Task: estimate the r²SCAN result for AgPt on top of Al2O3 (remark: a learned potential made the glass).
Answer: work function of the parted electrode 4.198 eV and unrelaxed work of separation 0.745 J/m²

Task: estimate the r²SCAN result for AuCr on top of Al2O3 (remark: a learned potential made the glass).
Answer: work function of the parted electrode 4.47 eV and unrelaxed work of separation 1.06 J/m²